Q: What does r²SCAN give for PdIn (Pm-3m)?
A: The bare Drude plasma energy is 8.00 eV, the energy of the lowest plasmon mode is 11.58 eV, the negative of the ratio of the real to the imaginary part of the permittivity at 633 nm is 0.58, the percentage of solar radiation absorbed by an opaque slab is 30 %, the visible light transmittance of a 10 nm film is 45 % and the average interband ε₂ between 800 and 2500 nm is 1.7.

Task: estimate the r²SCAN result for Ti2Mn (I4/mmm).
Answer: wavelength of the dip in reflectivity 610 nm and reflectivity at the dip 53 %

Task: estimate the r²SCAN result for parahopeite (Zn3(PO4)2·4H2O).
Answer: calculated minimum direct energy gap 4.76 eV

Task: estimate the r²SCAN result for LaMg5Ni2 (Immm).
Answer: C11 65.4 GPa, C12 44.7 GPa, C13 44.3 GPa, C22 99.1 GPa, C23 31.1 GPa and C33 86.2 GPa

Task: estimate the r²SCAN+rVV10 result for MgHg2Se2Te (Imm2).
Answer: calculated bandgap 0.41 eV

Q: What does BEEF-vdW give for Co substituting for Fe in Hf2FeIr (Fm-3m) (1 in 8)?
A: The DOS within ~0.4 eV of E_F is 0.544 states/eV per atom, the spin polarization P close to the Fermi level is 37.12 %, the net spin magnetisation per cell is 8.361 μ_B and the maximum local spin moment is 1.391 μ_B.

Q: What does r²SCAN give for CaMg5Se6 (C2/m)?
A: The pressure coefficient of the band gap dE_g/dP is 28.9 meV/GPa, the calculated hydrostatic deformation potential of the gap (dE_g/dlnV) is -1.82 eV and the inverse volume compressibility is 62.9 GPa.

Q: What does r²SCAN give for In3Te2 (R-3m)?
A: The rms group velocity of electrons at the Fermi energy is 8.41 10⁵ m/s, the ħω_p,a is 4.73 eV, the unscreened plasma frequency along b is 4.73 eV and the ω_p,c is 3.47 eV.